- TiCaN₂(001) surface (Pmmn, #59), Ca-terminated, with N beneath, from the bulk band edges: hybrid DFT (HSE06) surface ionization energy 3.46 eV
- SrRbCl₃(0001) surface (R3̄, #148): DFT (r2SCAN) surface ionization energy 6.70 eV
- AlMnNd₃S₇(101̄0) surface (P6₃, #173), terminated by a half layer of Mn, with 2 S beneath, from the bulk band edges: hybrid DFT (HSE06) (remark: 4f levels left out) surface ionization energy 5.45 eV
- PdAgF₆(001) surface (P1̄, #2), terminated by a half layer of Ag, with 3 F beneath, from the bulk band edges: DFT (r2SCAN) surface ionization energy 8.32 eV
- double perovskite BiYBa₂O₆(100) surface, YBiO₄-terminated, with Ba₂O₂ beneath, from the bulk band edges: hybrid DFT (HSE06) surface ionization energy 5.95 eV
- ordered Ga₀.₅Al₀.₅N(110) surface (Pmc2₁, #26), GaAlN₂-terminated, with GaAlN₂ beneath, from the bulk band edges: hybrid DFT (HSE06) surface ionization energy 6.60 eV
- YOF(100) surface (P2₁/c, #14), F-terminated, with Y beneath, from the bulk band edges: DFT (r2SCAN) surface ionization energy 7.23 eV
- LiAsO3 (C2/c), (110) surface, ending in O over Li, from the bulk band edges: hybrid DFT (HSE06) surface ionization energy 9.43 eV
- Ga₂BaO₄(0001) surface (P6₃22, #182), Ga-terminated, with 3 O beneath, from the bulk band edges: DFT (r2SCAN) surface ionization energy 6.70 eV
- BaGaSbO5 (C2/c), (100) surface, ending in O over O and BaGaSbO, from the bulk band edges: DFT (r2SCAN) surface ionization energy 6.68 eV
- YRbO₂(101̄4) surface (R3̄m, #166), O-terminated, with RbY beneath, from the bulk band edges: hybrid DFT (HSE06) surface ionization energy 4.63 eV
- SnCaLi₂S₄(001) surface (I4̄2m, #121): r2SCAN+rVV10 surface ionization energy 5.89 eV
- ZnCu₂SiSeS₃(001) surface (Cm, #8), terminated by a half layer of Cu, with Se beneath, from the bulk band edges: hybrid DFT (HSE06) surface ionization energy 5.11 eV
- FeCsO₂(011) surface (Pnma, #62): r2SCAN+U surface ionization energy 3.25 eV
- SrSi₇N₁₀(100) surface (Pc, #7), terminated by a half layer of Sr, with N beneath, from the bulk band edges: DFT (r2SCAN) surface ionization energy 5.62 eV
- B₂NP(110) surface (Pmc2₁, #26), d_slab = 10.0 Å: DFT (PBEsol) surface ionization energy 5.14 eV
- In₃Rb₂(110) surface (I4/mmm, #139), terminated by a half layer of Rb, with In beneath, from the bulk band edges: hybrid DFT (HSE06) surface ionization energy 2.67 eV
- BaZn₃B₂O₆F₂(0001) surface (P3̄, #147), Zn-terminated, with BO₃ beneath, from the bulk band edges: DFT (r2SCAN) surface ionization energy 6.19 eV
- ScGd₃O₆(101̄1) surface (R3̄, #148), terminated by a half layer of Gd, with O beneath, from the bulk band edges: DFT (r2SCAN) surface ionization energy 5.24 eV
- ZnMg₂O₃(101̄2) surface (P3̄m1, #164): DFT (r2SCAN) surface ionization energy 5.21 eV
- Li₂Na₂B₂O₅(001) surface (Cmcm, #63), terminated by a half layer of Na, with Li beneath, from the bulk band edges: DFT (r2SCAN) surface ionization energy 4.18 eV
- Ag₂BaTe₂(001) surface (Pnma, #62), BaTe-terminated, with Ag beneath, from the bulk band edges: r2SCAN+rVV10 surface ionization energy 3.60 eV
- K2NiF4-type MgRb₂F₄(116) surface (I4/mmm, #139), RbF-terminated, with a half layer of F and Mg beneath, from the bulk band edges: DFT (r2SCAN) surface ionization energy 7.04 eV
- SrIrTeO6 (P312), (10-11) surface, ending in O over O and Te, from the bulk band edges: hybrid DFT (HSE06) surface ionization energy 6.50 eV
- Ti₃Bi₄O₁₂(010) surface (Pc, #7), O-terminated, with 3 O beneath, from the bulk band edges: hybrid DFT (HSE06) surface ionization energy 7.13 eV
- Cu2MgSiSeS3 (Cm), (111) surface, ending in Cu over S, from the bulk band edges: hybrid DFT (HSE06) surface ionization energy 6.01 eV
- KSb4F13 (I-4), (100) surface, ending in F over F, Sb and F, from the bulk band edges: DFT (r2SCAN) surface ionization energy 8.12 eV
- CuTaF6 (R-3), (01-12) surface: r2SCAN+rVV10 surface ionization energy 5.13 eV
- NdSBr(101̄) surface (P2₁/c, #14), Br-terminated, with Nd beneath, from the bulk band edges: r2SCAN+rVV10 (remark: 4f levels left out) surface ionization energy 6.15 eV
- K₄P₂S₆·4H₂O(001) surface (P2₁/c, #14), terminated by 2 H, with SO and S beneath, from the bulk band edges: DFT (r2SCAN) surface ionization energy 5.09 eV
- Ni₂SiO₄(110) surface (Fd3̄m, #227), terminated by a half layer of NiO₂, with NiSiO₂ beneath, from the bulk band edges: hybrid DFT (HSE06) surface ionization energy 8.18 eV
- TiBa₂S₃Se(010) surface (Immm, #71), d_slab = 12.2 Å: DFT (r2SCAN) surface ionization energy 4.54 eV